{"formula": "Ge2Si", "sg": "I41/amd", "xc": "MS2", "computed band gap E_g [eV]": 0.85}
{"formula": "Ga5CuZr", "sg": "P4/mmm", "xc": "DFT (r2SCAN)", "magnitude of the Cu quadrupole coupling constant [MHz]": 7.58, "position of the highest-frequency peak in the copper NQR spectrum [MHz]": 3.79}